Compound	Symmetry	Case	Theory	Remark	Result
Ca2(Se2O5)(SeO3)	P-1	La on Ca's site, site 2i at 0.26 0.54 0.65	r2SCAN with HSE06 band edges	-	zero phonon line (hole capture at charge -1) 2.97 eV; relaxation energy (hole capture at charge -1) 1.03 eV; mean phonon energy (hole capture at charge -1) 57 meV; classical barrier to nonradiative capture (hole capture at charge -1) 0.90 eV; emission peak if radiative (hole capture at charge -1) 1.93 eV; emission width at 300 K (hole capture at charge -1) 0.64 eV
rhombohedral BiAlO3	R3c	Sn on Bi's site	r2SCAN with HSE06 band edges	-	zero phonon line (hole capture at charge -1) 2.23 eV; relaxation energy (hole capture at charge -1) 1.03 eV; mean phonon energy (hole capture at charge -1) 48 meV; lower bound on the Huang Rhys factor (hole capture at charge -1) 21.6; classical barrier to nonradiative capture (hole capture at charge -1) 0.35 eV; emission peak if radiative (hole capture at charge -1) 1.20 eV
C14H14Cl2N4Zn	P2_1	chlorine-site selenium, site 2a at 0.39 0.02 0.13	r2SCAN+rVV10 with HSE06 band edges	-	zero phonon line (hole capture at charge -1) 2.81 eV; relaxation energy (hole capture at charge -1) 0.40 eV; mean phonon energy (hole capture at charge -1) 73 meV; classical barrier to nonradiative capture (hole capture at charge -1) 3.64 eV; emission peak if radiative (hole capture at charge -1) 2.41 eV; emission width at 300 K (hole capture at charge -1) 0.43 eV
sulvanite copper niobium sulfide	-	native copper interstitial	r2SCAN with HSE06 band edges	-	zero phonon line (hole capture at charge 0) 2.00 eV; relaxation energy (hole capture at charge 0) 0.05 eV; emission peak if radiative (hole capture at charge 0) 1.95 eV; emission width at 300 K (hole capture at charge 0) 0.12 eV
monoclinic aluminium niobate	-	aluminum-on-niobium antisite defect	r2SCAN with HSE06 band edges	-	zero phonon line (hole capture at charge -2) 2.66 eV; relaxation energy (hole capture at charge -2) 1.15 eV; mean phonon energy (hole capture at charge -2) 56 meV; lower bound on the Huang Rhys factor (hole capture at charge -2) 20.6; classical barrier to nonradiative capture (hole capture at charge -2) 0.50 eV; emission peak if radiative (hole capture at charge -2) 1.52 eV
3C-silicon carbide	-	carbon-site aluminum	r2SCAN with HSE06 band edges	further charges may be stable	zero phonon line (hole capture at charge -1) 1.97 eV; relaxation energy (hole capture at charge -1) 0.30 eV; mean phonon energy (hole capture at charge -1) 78 meV; lower bound on the Huang Rhys factor (hole capture at charge -1) 3.8; classical barrier to nonradiative capture (hole capture at charge -1) 2.32 eV; emission peak if radiative (hole capture at charge -1) 1.67 eV
Rb2OHBr	P2_1/m	oxygen monovacancy	r2SCAN+rVV10 with HSE06 band edges	further charges may be stable	zero phonon line (electron capture at charge +2) 3.01 eV; relaxation energy (electron capture at charge +2) 1.96 eV; emission peak if radiative (electron capture at charge +2) 1.05 eV; emission width at 300 K (electron capture at charge +2) 0.75 eV
SrSn(PO4)2	C2/c	Cl on O's site, site 8f at 0.05 0.28 0.1	r2SCAN with HSE06 band edges	-	zero phonon line (hole capture at charge -1) 4.08 eV; relaxation energy (hole capture at charge -1) 1.68 eV; mean phonon energy (hole capture at charge -1) 61 meV; lower bound on the Huang Rhys factor (hole capture at charge -1) 27.6; classical barrier to nonradiative capture (hole capture at charge -1) 0.85 eV; emission peak if radiative (hole capture at charge -1) 2.40 eV
Sn3CdCs2Se8	P2_12_12_1	cadmium monovacancy	r2SCAN+rVV10 with HSE06 band edges	further charges may be stable	zero phonon line (hole capture at charge -2) 1.49 eV; relaxation energy (hole capture at charge -2) 0.50 eV; mean phonon energy (hole capture at charge -2) 10 meV; lower bound on the Huang Rhys factor (hole capture at charge -2) 48.0; classical barrier to nonradiative capture (hole capture at charge -2) 0.50 eV; emission peak if radiative (hole capture at charge -2) 1.00 eV
Al7BN8	Cm	aluminum-site zirconium, site 4b at 0.34 0.24 0.17	DD-RSH-CAM	further charges may be stable	zero phonon line (hole capture at charge 0) 4.27 eV; relaxation energy (hole capture at charge 0) 0.95 eV; mean phonon energy (hole capture at charge 0) 87 meV; lower bound on the Huang Rhys factor (hole capture at charge 0) 10.9; classical barrier to nonradiative capture (hole capture at charge 0) 2.87 eV; emission peak if radiative (hole capture at charge 0) 3.31 eV
CsAu2F7	C2/c	O on F's site, site 4e at 0 0.68 0.25	r2SCAN with HSE06 band edges	further charges may be stable	zero phonon line (hole capture at charge -1) 2.92 eV; relaxation energy (hole capture at charge -1) 0.63 eV; mean phonon energy (hole capture at charge -1) 48 meV; classical barrier to nonradiative capture (hole capture at charge -1) 2.09 eV; emission peak if radiative (hole capture at charge -1) 2.29 eV; emission width at 300 K (hole capture at charge -1) 0.48 eV
ordered Mg0.5Zn0.5Se	R3m	magnesium-site iron	r2SCAN+rVV10 with HSE06 band edges	-	zero phonon line (electron capture at charge +1) 1.64 eV; relaxation energy (electron capture at charge +1) 0.25 eV; mean phonon energy (electron capture at charge +1) 32 meV; lower bound on the Huang Rhys factor (electron capture at charge +1) 7.7; classical barrier to nonradiative capture (electron capture at charge +1) 1.94 eV; emission peak if radiative (electron capture at charge +1) 1.39 eV
BaGe2P2	P4_2mc	phosphorus-site silicon	r2SCAN with HSE06 band edges	-	zero phonon line (electron capture at charge 0) 0.70 eV; relaxation energy (electron capture at charge 0) 0.18 eV; mean phonon energy (electron capture at charge 0) 20 meV; lower bound on the Huang Rhys factor (electron capture at charge 0) 8.9; classical barrier to nonradiative capture (electron capture at charge 0) 0.37 eV; emission peak if radiative (electron capture at charge 0) 0.52 eV
zinc-blende Ge0.5Si0.5	-	silicon-site cobalt	r2SCAN with HSE06 band edges	-	zero phonon line (electron capture at charge 0) 0.61 eV; relaxation energy (electron capture at charge 0) 0.15 eV; mean phonon energy (electron capture at charge 0) 32 meV; lower bound on the Huang Rhys factor (electron capture at charge 0) 4.8; classical barrier to nonradiative capture (electron capture at charge 0) 0.34 eV; emission peak if radiative (electron capture at charge 0) 0.45 eV
Ga2Si2O7	P21/c	Si on Ga's site	r2SCAN with HSE06 band edges	further charges may be stable	zero phonon line (hole capture at charge 0) 4.64 eV; relaxation energy (hole capture at charge 0) 1.99 eV; mean phonon energy (hole capture at charge 0) 55 meV; classical barrier to nonradiative capture (hole capture at charge 0) 0.88 eV; emission peak if radiative (hole capture at charge 0) 2.65 eV; emission width at 300 K (hole capture at charge 0) 0.88 eV
WBa2O3F4	Cc	oxygen-site nitrogen, site 4a at 0.37 0.06 0.79	r2SCAN with HSE06 band edges	further charges may be stable	zero phonon line (electron capture at charge 0) 3.09 eV; relaxation energy (electron capture at charge 0) 1.33 eV; mean phonon energy (electron capture at charge 0) 55 meV; lower bound on the Huang Rhys factor (electron capture at charge 0) 24.4; emission peak if radiative (electron capture at charge 0) 1.75 eV
ordered Ga0.25Al0.75N	Pm	nitrogen monovacancy, site 1a at 0.88 0 0.34	r2SCAN with HSE06 band edges	further charges may be stable	zero phonon line (hole capture at charge 0) 3.90 eV; relaxation energy (hole capture at charge 0) 0.78 eV; mean phonon energy (hole capture at charge 0) 63 meV; lower bound on the Huang Rhys factor (hole capture at charge 0) 12.5; classical barrier to nonradiative capture (hole capture at charge 0) 3.10 eV; emission peak if radiative (hole capture at charge 0) 3.12 eV
Pd3CaBa2O6	Fmmm	calcium-site samarium	r2SCAN with HSE06 band edges	further charges may be stable	zero phonon line (hole capture at charge 0) 1.97 eV
Ca3BN3	P4/mmm	native nitrogen interstitial	r2SCAN with HSE06 band edges	-	zero phonon line (hole capture at charge -1) 0.70 eV; relaxation energy (hole capture at charge -1) 0.64 eV; mean phonon energy (hole capture at charge -1) 83 meV; lower bound on the Huang Rhys factor (hole capture at charge -1) 7.7; classical barrier to nonradiative capture (hole capture at charge -1) 0.00 eV
Mg2TeSe	Cm	F on Se's site, site 2a at 0.93 0 0.29	r2SCAN+rVV10 with HSE06 band edges	-	zero phonon line (hole capture at charge 0) 2.20 eV; relaxation energy (hole capture at charge 0) 1.21 eV; mean phonon energy (hole capture at charge 0) 22 meV; lower bound on the Huang Rhys factor (hole capture at charge 0) 55.7; classical barrier to nonradiative capture (hole capture at charge 0) 0.20 eV; emission peak if radiative (hole capture at charge 0) 0.99 eV
rutile SnO2	P42/mnm	Ni on Sn's site	r2SCAN with HSE06 band edges	-	zero phonon line (hole capture at charge -1) 1.98 eV; relaxation energy (hole capture at charge -1) 0.66 eV; mean phonon energy (hole capture at charge -1) 64 meV; lower bound on the Huang Rhys factor (hole capture at charge -1) 10.3; classical barrier to nonradiative capture (hole capture at charge -1) 0.67 eV; emission peak if radiative (hole capture at charge -1) 1.33 eV
CaF2	Fm-3m	interstitial F	r2SCAN with HSE06 band edges	-	zero phonon line (electron capture at charge 0) 7.41 eV; relaxation energy (electron capture at charge 0) 2.17 eV; mean phonon energy (electron capture at charge 0) 46 meV; lower bound on the Huang Rhys factor (electron capture at charge 0) 47.4; emission peak if radiative (electron capture at charge 0) 5.23 eV
AlBa2SbSe5	Cmc2_1	aluminum monovacancy	r2SCAN+rVV10 with HSE06 band edges	further charges may be stable	zero phonon line (electron capture at charge -2) 1.23 eV; relaxation energy (electron capture at charge -2) 0.47 eV; mean phonon energy (electron capture at charge -2) 15 meV; lower bound on the Huang Rhys factor (electron capture at charge -2) 31.6; classical barrier to nonradiative capture (electron capture at charge -2) 0.31 eV; emission peak if radiative (electron capture at charge -2) 0.76 eV
BaZrN2	P4/nmm	interstitial N	r2SCAN with HSE06 band edges	further charges may be stable	zero phonon line (hole capture at charge 0) 1.14 eV; relaxation energy (hole capture at charge 0) 0.55 eV; mean phonon energy (hole capture at charge 0) 114 meV; classical barrier to nonradiative capture (hole capture at charge 0) 0.16 eV